Calculated properties

Formula	Symmetry	Case	Theory	Surface ionization potential [eV]
Cu2InAlS4	I-4	(102) surface, ending in Cu2InAlS3 over S, from the bulk band edges	DFT (r2SCAN)	5.42
GaAlAsP	R3m	(11-20) surface, ending in GaAlAsP over GaAlAsP, from the bulk band edges	hybrid DFT (HSE06)	5.73
Mg3N2	Ia-3	(111) surface, ending in 3 Mg over 3 Mg and 6 Mg, from the bulk band edges	hybrid DFT (HSE06)	4.08
orthorhombic Sr2Si	Pnma, orthorhombic	(101)-oriented surface, terminated by Sr over Si, from the bulk band edges	hybrid DFT (HSE06)	2.79